BaLa2Fe2O7 (space group I4/mmm) (double counting: following, bands: pbesol, kelvin: 600) was studied in PBEsol+DMFT at 600 K, where its magnetic ions' share of the states at the poorer edge of the gap by DMFT, taken as 0 if there is no gap or a wide band sets it equals 46 %. Within r2SCAN+DMFT at 600 K with a fixed double counting, CoMo₃ (space group Pm3̄n) (double counting: fixed, bands: r2scan, kelvin: 600) is found to have a magnetic ions' share of the states at the poorer edge of the gap by DMFT, taken as 0 if there is no gap or a wide band sets it of 0.00 %. Within PBEsol+DMFT at 600 K with U = 6.6 eV and a fixed double counting, B₂Fe₇Sc₃ (space group P6₃/mmc) (u: 6.6, double counting: fixed, bands: pbesol, kelvin: 600) is found to have a magnetic ions' share of the states at the poorer edge of the gap by DMFT, taken as 0 if there is no gap or a wide band sets it of 0.00 %. Within r2SCAN+DMFT at 600 K with a fixed double counting, Fe₃NiSi (space group P2₁3) is found to have a magnetic ions' share of the states at the poorer edge of the gap by DMFT, taken as 0 if there is no gap or a wide band sets it of 0.00 % and a mean lasting moment of the Fe atoms by DMFT of 1.37 μB. Within PBEsol+DMFT at 600 K with a fixed double counting, AsCo₂ (space group Pnma) (double counting: fixed, kelvin: 600) is found to have a magnetic ions' share of the states at the poorer edge of the gap by DMFT, taken as 0 if there is no gap or a wide band sets it of 0.00 %. GeNi₉ (space group P4/mmm) (u: 6.5, double counting: fixed, bands: pbesol, kelvin: 600) was studied in PBEsol+DMFT at 600 K with U = 6.5 eV and a fixed double counting, where its magnetic ions' share of the states at the poorer edge of the gap by DMFT, taken as 0 if there is no gap or a wide band sets it equals 0.00 %. Within r2SCAN+DMFT at 600 K with a fixed double counting, Co₃Cu₃Se₈ (space group R3̄m) is found to have a magnetic ions' share of the states at the poorer edge of the gap by DMFT, taken as 0 if there is no gap or a wide band sets it of 0.00 %. Mg₄S₁₆Sc₅Ti₃ (space group R3̄m) (double counting: fixed, bands: r2scan, kelvin: 600) was studied in r2SCAN+DMFT at 600 K with a fixed double counting, where its magnetic ions' share of the states at the poorer edge of the gap by DMFT, taken as 0 if there is no gap or a wide band sets it equals 0.00 %. FeCo3Al2 (space group P-3m1) (double counting: fixed, bands: pbesol, kelvin: 600) was studied in PBEsol+DMFT at 600 K with a fixed double counting, where its magnetic ions' share of the states at the poorer edge of the gap by DMFT, taken as 0 if there is no gap or a wide band sets it equals 0.00 %. Within r2SCAN+DMFT at 600 K with a fixed double counting, FeGdSb₃ (space group Pbcm) is found to have a magnetic ions' share of the states at the poorer edge of the gap by DMFT, taken as 0 if there is no gap or a wide band sets it of 0.00 % and a mean lasting moment of the Fe atoms by DMFT of 0.68 μB. Within r2SCAN+DMFT at 600 K with U = 5 eV and a fixed double counting, Fe₆Mn₂Ta (space group I4₁/amd) (u: 5.0, double counting: fixed, bands: r2scan, kelvin: 600) is found to have a magnetic ions' share of the states at the poorer edge of the gap by DMFT, taken as 0 if there is no gap or a wide band sets it of 0.00 %. Co-åkermanite (Ca₂CoO₇Si₂) was studied in PBEsol+DMFT at 600 K, where its magnetic ions' share of the states at the poorer edge of the gap by DMFT, taken as 0 if there is no gap or a wide band sets it equals 4 %. Cr₅GaSe₈ (space group F4̄3m) (double counting: following, bands: pbesol, kelvin: 600) was studied in PBEsol+DMFT at 600 K, where its magnetic ions' share of the states at the poorer edge of the gap by DMFT, taken as 0 if there is no gap or a wide band sets it equals 35 %. Within r2SCAN+DMFT at 600 K with a fixed double counting, AlCo₃Fe₂ (space group Cmmm) is found to have a magnetic ions' share of the states at the poorer edge of the gap by DMFT, taken as 0 if there is no gap or a wide band sets it of 0.00 %. Fe₃GaSn₂ (space group P6/mmm) was studied in PBEsol+DMFT at 600 K with a fixed double counting, where its magnetic ions' share of the states at the poorer edge of the gap by DMFT, taken as 0 if there is no gap or a wide band sets it equals 0.00 %. Within r2SCAN+DMFT at 600 K with a fixed double counting, AlMn₄Nb₂Ti (space group P4/mmm) (double counting: fixed, bands: r2scan, kelvin: 600) is found to have a magnetic ions' share of the states at the poorer edge of the gap by DMFT, taken as 0 if there is no gap or a wide band sets it of 0.00 %. Within PBEsol+DMFT at 600 K with a fixed double counting, Co₂N (space group P4̄m2) (double counting: fixed, bands: pbesol, kelvin: 600) is found to have a magnetic ions' share of the states at the poorer edge of the gap by DMFT, taken as 0 if there is no gap or a wide band sets it of 0.00 %. Within r2SCAN+DMFT at 600 K with a fixed double counting, B₂CRe₂Sc₂ (space group C2/m) (double counting: fixed, bands: r2scan, kelvin: 600) is found to have a magnetic ions' share of the states at the poorer edge of the gap by DMFT, taken as 0 if there is no gap or a wide band sets it of 0.00 %. Mg₄N₈Ti₃V (space group R3̄m) (double counting: fixed, bands: r2scan, kelvin: 600) was studied in r2SCAN+DMFT at 600 K with a fixed double counting, where its magnetic ions' share of the states at the poorer edge of the gap by DMFT, taken as 0 if there is no gap or a wide band sets it equals 0.00 %. O₄TiV₂ (space group Fd3̄m) (double counting: fixed, bands: pbesol, kelvin: 600) was studied in PBEsol+DMFT at 600 K with a fixed double counting, where its magnetic ions' share of the states at the poorer edge of the gap by DMFT, taken as 0 if there is no gap or a wide band sets it equals 12 %. Within r2SCAN+DMFT at 600 K with a fixed double counting, Y3Ni6Zn5 (space group Immm) is found to have a magnetic ions' share of the states at the poorer edge of the gap by DMFT, taken as 0 if there is no gap or a wide band sets it of 0.00 %. Within r2SCAN+DMFT at 600 K with a fixed double counting, NaSc5Ti2VN9 (space group P3m1) (double counting: fixed, bands: r2scan, kelvin: 600) is found to have a magnetic ions' share of the states at the poorer edge of the gap by DMFT, taken as 0 if there is no gap or a wide band sets it of 0.00 %. N₃Sc₂Ti (space group P3̄m1) (double counting: following, bands: r2scan, kelvin: 600) was studied in r2SCAN+DMFT at 600 K, where its magnetic ions' share of the states at the poorer edge of the gap by DMFT, taken as 0 if there is no gap or a wide band sets it equals 0.00 %. Within PBEsol+DMFT at 600 K with a fixed double counting, FeNb₄Te₄ (space group Ibam) (double counting: fixed, bands: pbesol, kelvin: 600) is found to have a magnetic ions' share of the states at the poorer edge of the gap by DMFT, taken as 0 if there is no gap or a wide band sets it of 0.00 %.